Within DFT (r2SCAN), HfZr9Al2 (P4/mmm) is found to have a mean atoms-in-molecules (AIM) basin volume for Hf of 25.1 Å³, a mean atoms-in-molecules (AIM) basin volume for Zr of 20.7 Å³ and a mean atoms-in-molecules (AIM) basin volume for Al of 25.0 Å³.